First-principles data

Task: estimate the PET-OMat-S (machine-learned potential) result for RbScTe2 (space group R-3m, rhombohedral).
Answer: volume of the conventional unit cell (hexagonal axes, Z = 3) 417.2 Å³